r²SCAN+U gives LiMn2BO6 [Fdd2] a mass density of 4.32 g/cm3 and a decomposition energy (negative if stable) of 123 meV atom⁻¹.